Crystal	Space group	Theory	Reflectance at 450 nm [%]	Reflectance at 550 nm [%]	Reflectance at 633 nm [%]	Reflectance at 650 nm [%]
Be8Ru3Ti	P3m1	r²SCAN	58	59	59	58